Calculated properties

According to r2SCAN + spin-orbit coupling, holes in Sr2BiVO6 (Cmc2_1, no. 36) has a Seebeck coefficient (1e+18 cm⁻³ doping, 600 K) of 752 μV K⁻¹, a Seebeck coefficient (1e+19 cm⁻³ doping, 600 K) of 553 μV K⁻¹, a Seebeck coefficient (1e+20 cm⁻³ doping, 600 K) of 354 μV K⁻¹ and a Seebeck coefficient (1e+21 cm⁻³ doping, 600 K) of 151 μV K⁻¹. At the r2SCAN + spin-orbit coupling level, electrons in CaZn(AsO4)F (C2/c, no. 15) shows a Seebeck coefficient (1e+18 cm⁻³ doping, 600 K) of -474 μV K⁻¹, a Seebeck coefficient (1e+19 cm⁻³ doping, 600 K) of -279 μV K⁻¹ and a Seebeck coefficient (1e+20 cm⁻³ doping, 600 K) of -110 μV K⁻¹. At the HSE06 + spin-orbit coupling level, electrons in BaPt (P63/mmc) shows a Seebeck coefficient (1e+18 cm⁻³ doping, 600 K) of -23 μV K⁻¹, a Seebeck coefficient (1e+19 cm⁻³ doping, 600 K) of -23 μV K⁻¹, a Seebeck coefficient (1e+20 cm⁻³ doping, 600 K) of -27 μV K⁻¹ and a Seebeck coefficient (1e+21 cm⁻³ doping, 600 K) of -46 μV K⁻¹. According to r2SCAN + spin-orbit coupling, electrons in alpha-hydrogen iodate has a Seebeck coefficient (1e+18 cm⁻³ doping, 600 K) of -639 μV K⁻¹, a Seebeck coefficient (1e+19 cm⁻³ doping, 600 K) of -441 μV K⁻¹, a Seebeck coefficient (1e+20 cm⁻³ doping, 600 K) of -248 μV K⁻¹ and a Seebeck coefficient (1e+21 cm⁻³ doping, 600 K) of -93 μV K⁻¹. According to HSE06 + spin-orbit coupling, holes in gallium orthovanadate (GaVO4) (C2/m, no. 12) has a Seebeck coefficient (1e+18 cm⁻³ doping, 600 K) of 796 μV K⁻¹, a Seebeck coefficient (1e+19 cm⁻³ doping, 600 K) of 598 μV K⁻¹, a Seebeck coefficient (1e+20 cm⁻³ doping, 600 K) of 400 μV K⁻¹ and a Seebeck coefficient (1e+21 cm⁻³ doping, 600 K) of 206 μV K⁻¹. At the r2SCAN + spin-orbit coupling level, holes in skutterudite rhodium triphosphide (remark: The undoped crystal's own electrons and holes change the coefficient by 10 μV/K or more up to 10²⁰ per cm³ at 300 K, up to 10²⁰ at 600 K and up to 10²⁰ at 900 K, and the second set's often at heavier doping and lower temperature too. Those values, of which some even have their sign reversed, hang on the overlap, and on giving electrons and holes the same relaxation time. r2SCAN can close a real gap. HSE06 gives these bands no gap) shows a Seebeck coefficient (1e+18 cm⁻³ doping, 600 K) of -18 μV K⁻¹, a Seebeck coefficient (1e+19 cm⁻³ doping, 600 K) of -15 μV K⁻¹ and a Seebeck coefficient (1e+20 cm⁻³ doping, 600 K) of 9 μV K⁻¹. According to r2SCAN + spin-orbit coupling, holes in pentahydrite (MgSO4·5H2O) (remark: The holes are so heavy that they may hop rather than move in bands, which the calculation assumes) has a Seebeck coefficient (1e+18 cm⁻³ doping, 600 K) of 839 μV K⁻¹, a Seebeck coefficient (1e+19 cm⁻³ doping, 600 K) of 641 μV K⁻¹, a Seebeck coefficient (1e+20 cm⁻³ doping, 600 K) of 443 μV K⁻¹ and a Seebeck coefficient (1e+21 cm⁻³ doping, 600 K) of 245 μV K⁻¹. According to HSE06 + spin-orbit coupling, electrons in Nb5Ga13 (Cmmm, no. 65) has a Seebeck coefficient (1e+18 cm⁻³ doping, 600 K) of 18 μV K⁻¹, a Seebeck coefficient (1e+19 cm⁻³ doping, 600 K) of 18 μV K⁻¹, a Seebeck coefficient (1e+20 cm⁻³ doping, 600 K) of 18 μV K⁻¹ and a Seebeck coefficient (1e+21 cm⁻³ doping, 600 K) of 18 μV K⁻¹. According to r2SCAN+U + spin-orbit coupling, holes in majindeite (Mg2Mo3O8) (remark: The holes are so heavy that they may hop rather than move in bands, which the calculation assumes) has a Seebeck coefficient (1e+18 cm⁻³ doping, 600 K) of 853 μV K⁻¹, a Seebeck coefficient (1e+19 cm⁻³ doping, 600 K) of 654 μV K⁻¹, a Seebeck coefficient (1e+20 cm⁻³ doping, 600 K) of 456 μV K⁻¹ and a Seebeck coefficient (1e+21 cm⁻³ doping, 600 K) of 255 μV K⁻¹. At the r2SCAN + spin-orbit coupling level, holes in Mg2TiIr5B2 (P4/mbm, no. 127) (remark: The undoped crystal's own electrons and holes change the coefficient by 10 μV/K or more up to 10²¹ per cm³ at 300 K, up to 10²¹ at 600 K and up to 10²¹ at 900 K, and the second set's often at heavier doping and lower temperature too. Those values hang on the overlap, and on giving electrons and holes the same relaxation time. r2SCAN can close a real gap) shows a Seebeck coefficient (1e+18 cm⁻³ doping, 600 K) of 11 μV K⁻¹, a Seebeck coefficient (1e+19 cm⁻³ doping, 600 K) of 11 μV K⁻¹, a Seebeck coefficient (1e+20 cm⁻³ doping, 600 K) of 11 μV K⁻¹ and a Seebeck coefficient (1e+21 cm⁻³ doping, 600 K) of 11 μV K⁻¹. At the r2SCAN + spin-orbit coupling level, electrons in Sr6SnO8 (Fm-3m, no. 225) shows a Seebeck coefficient (1e+18 cm⁻³ doping, 600 K) of -466 μV K⁻¹, a Seebeck coefficient (1e+19 cm⁻³ doping, 600 K) of -272 μV K⁻¹ and a Seebeck coefficient (1e+20 cm⁻³ doping, 600 K) of -106 μV K⁻¹. According to HSE06 + spin-orbit coupling, holes in K2MgCl4 (I4/mmm, no. 139) has a Seebeck coefficient (1e+18 cm⁻³ doping, 600 K) of 790 μV K⁻¹, a Seebeck coefficient (1e+19 cm⁻³ doping, 600 K) of 592 μV K⁻¹, a Seebeck coefficient (1e+20 cm⁻³ doping, 600 K) of 395 μV K⁻¹ and a Seebeck coefficient (1e+21 cm⁻³ doping, 600 K) of 208 μV K⁻¹.